[r2SCAN] Ba4Ta6O19 [I23, #197]: mean linear thermal expansion coefficient at room temperature within the full quasi-harmonic approximation (r2SCAN) = 8.4 10⁻⁶/K, percentage of the positive CTE contribution offset by negative-Grüneisen modes at room temperature (r2SCAN) = 1 %